First-principles data

crystal, symmetry, theory, lowest plasma frequency of any direction [eV], highest plasma frequency of any direction [eV], plasma frequency along a [eV], plasma frequency along b [eV], plasma frequency along c [eV], root-mean-square Fermi velocity [10⁵ m/s]
FeGe2, I4/mcm, DFT-r2SCAN, 2.19, 2.30, 2.30, 2.30, 2.19, 4.43